{"compound": "SrCa2VF8", "space_group": "P2/m, no. 10", "method": "r2SCAN+U", "electron effective mass along a direction 4° from [001] [m₀]": 0.57, "electron mass parallel to the b-axis [m₀]": 0.58, "CB effective mass me* at 4° from the a* direction [m₀]": 0.65}
{"compound": "CaPtAl5", "space_group": "P4/mmm, no. 123", "method": "r²SCAN", "bare intraband plasma frequency ħω_p [eV]": 5.06, "lowest bare plasma energy over all polarisations [eV]": 3.91, "lowest plasmon energy ħω_pl [eV]": 15.28, "plasmonic quality factor −ε1/ε2 at 633 nm": 0.16, "percentage of solar radiation absorbed by an opaque slab [%]": 40, "visible transmittance T_vis at a film thickness of 10 nm [%]": 20}
{"compound": "W2IrNi", "space_group": "Pmm2", "method": "r²SCAN", "remark": "doubtful: differences from other cells or methods may come from unequal k-meshes, smearings or other settings", "lowest optical phonon frequency at Γ (imaginary shown as negative) [cm⁻¹]": 90.63}
{"compound": "MnRuAl2", "space_group": "Fm-3m, no. 225", "method": "r²SCAN", "mean interband contribution to Im ε between 800 and 2500 nm": 23.3, "mean absorption cross section per unit volume of a small sphere in water at wavelengths from 700 to 1350 nm [μm² per μm³]": 7.9, "mean absorption cross section per unit volume of a small sphere in water at wavelengths from 400 to 700 nm [μm² per μm³]": 18.2}
{"compound": "Be2TeSe", "space_group": "P-4m2, no. 115", "system": "n-type carriers", "method": "HSE06+SOC", "S (600 K, doping 1e+18 cm⁻³) [μV/K]": -467, "S (600 K, doping 1e+19 cm⁻³) [μV/K]": -275, "S (600 K, doping 1e+20 cm⁻³) [μV/K]": -128}
{"compound": "Mn2N", "space_group": "Cmcm, no. 63", "method": "r²SCAN", "atomic volume [A^3/atom]": 11}
{"compound": "Ge/Si0.375Ge0.625 heterostructure grown on Si(001)", "method": "HSE06+SOC", "CBO (Si0.375Ge0.625 − Ge) [eV]": -0.169, "VBO (Ge − Si0.375Ge0.625) [eV]": 0.406, "calculated bandgap of Ge [eV]": 0.455, "calculated bandgap of Si0.375Ge0.625 [eV]": 0.693}
{"compound": "WMo3Te2S6", "space_group": "P-6m2, no. 187", "system": "n-type carriers", "method": "r2SCAN+SOC", "remark": "The undoped crystal's own electrons and holes change the coefficient by 10 μV/K or more up to 10²⁰ per cm³ at 300 K, up to 10²⁰ at 600 K and up to 10²¹ at 900 K, and the second set's often at heavier doping and lower temperature too. Those values, of which some even have their sign reversed, hang on the overlap, and on giving electrons and holes the same relaxation time. r2SCAN can close a real gap", "S (600 K, doping 1e+18 cm⁻³) [μV/K]": 10, "S (600 K, doping 1e+19 cm⁻³) [μV/K]": 8, "S (600 K, doping 1e+20 cm⁻³) [μV/K]": -9, "S (600 K, doping 1e+21 cm⁻³) [μV/K]": -53}
{"compound": "Pd8Ga", "space_group": "I4/mmm, no. 139", "method": "r²SCAN", "Pd–Ga nearest-neighbor distance [Å]": 2.59, "distance between nearest palladium atoms [Å]": 2.68}
{"compound": "Sc5Rh4Ir", "space_group": "P4/mmm, no. 123", "method": "r²SCAN", "atomic volume [A^3/atom]": 17}
{"compound": "film of Ir(111) on Ta3N5(110)", "method": "r2SCAN+rVV10", "remark": "this method failed its lab check", "ideal work of separation [J m⁻²]": 2.04, "effective work of adhesion min(W_sep, 2γ_metal) [J m⁻²]": 2.04, "Young's contact angle [degrees]": 107}
{"compound": "CuNbO3", "space_group": "P21/c, no. 14", "system": "n-type carriers", "method": "r2SCAN+SOC", "remark": "The undoped crystal's own electrons and holes change the coefficient by 10 μV/K or more up to 10¹⁸ per cm³ at 600 K and up to 10¹⁹ at 900 K, and the second set's often at heavier doping and lower temperature too. Those values hang on the gap, and on giving electrons and holes the same relaxation time. r2SCAN usually makes a gap too narrow. HSE06 gives these bands a gap of 1.80 eV", "S (900 K, doping 1e+18 cm⁻³) [μV/K]": -446, "S (900 K, doping 1e+19 cm⁻³) [μV/K]": -494, "S (900 K, doping 1e+20 cm⁻³) [μV/K]": -358, "S (900 K, doping 1e+21 cm⁻³) [μV/K]": -181}
{"compound": "Sn3Ge7Pb2", "space_group": "Cm, no. 8", "method": "TPSS", "calculated bandgap [eV]": 0.0}
{"compound": "Li2Sc2Hf2N5", "space_group": "P-3m1", "method": "r²SCAN", "calculated bandgap [eV]": 0.0}
{"compound": "EuCu4Al8", "space_group": "I4/mmm", "system": "(101) surface, ending in Al over Cu2Al2 and, on the other side, ending in Al over EuCu2Al2", "method": "r²SCAN", "mean E_surf [J m⁻²]": 1.27, "average tensile surface stress (τ11 + τ22)/2 [N/m]": 1.4}
{"compound": "Lu3InO4F4", "space_group": "P1, no. 1", "method": "r²SCAN", "mean Lu–neighbor distance (7 nearest neighbors) [Å]": 2.246}